First-principles data

crystal; symmetry; case; theory; remark; magnetization M [μB per atom]
LiLa2RuO6; C2/m; -3.6% biaxial strain in the (001) plane; r2SCAN meta-GGA; -; 0.30
monoclinic Na₂UO₄ (sodium monouranate); #10; -; r2SCAN+rVV10; -; 0.00
monoclinic Ti₂ULi₂Se₆; #12; -; r2SCAN meta-GGA; -; 0.36
Ta2MoFe; P4/mmm; -; DFT (PBEsol); -; 0.12
rhombohedral PtNi₃Mg₃O₈; #166; -; r2SCAN+U; -; 0.00
triclinic W₁₆Zr₇BiO₆₄; #1; -; r2SCAN meta-GGA; -; 0.00
NaPtI4; C2/m; -; r2SCAN+rVV10; -; 0.00
orthorhombic YAsS; #62; -; r2SCAN meta-GGA; -; 0.00
orthorhombic Ga₂PtSc₆; #71; -; r2SCAN meta-GGA; -; 0.07
monoclinic KFr₄P₄; #8; -; r2SCAN+rVV10; -; 0.00
tetragonal Mn₂Sc₃Mg; #123; -; HSE06 hybrid DFT; doubtful: it relaxed to a cell whose proportions differ from the given one's by over 8%; 1.21
triclinic MnSiP₅; #2; -; r2SCAN meta-GGA; -; 0.00
hexagonal RbCuCl₃ (rubidium copper trichloride); #194; -; r2SCAN+rVV10; -; 0.20
trigonal Re₂B₃; #164; -; r2SCAN meta-GGA; -; 0.00
cubic AlTiSc₂; #225; -; HSE06 hybrid DFT; -; 1.02
triclinic V₂Se₃ (0 1 0) surface; #2; 13.2 Å film; DFT (PBEsol); not the ground state; 0.19
monoclinic Pu₂CeRb₃O₉; #8; -; r2SCAN meta-GGA; -; 0.33
monoclinic PuBa₂KO₆; #14; -; r2SCAN+U; -; 0.10
tetragonal InTcHf₂; #123; -; r2SCAN+rVV10; -; 0.00
monoclinic Ir₄TaGe; #8; -; r2SCAN meta-GGA; -; 0.00
orthorhombic PON (phosphorus oxynitride); #19; -; r2SCAN meta-GGA; -; 0.00
HfTi2AlN; Cmcm; -; r2SCAN meta-GGA; -; 0.00
RbFeTe2; C2/c; -; DFT-LDA; -; 0.00
tetragonal Ni₈La₃CsGe₈; #123; -; r2SCAN meta-GGA; -; 0.00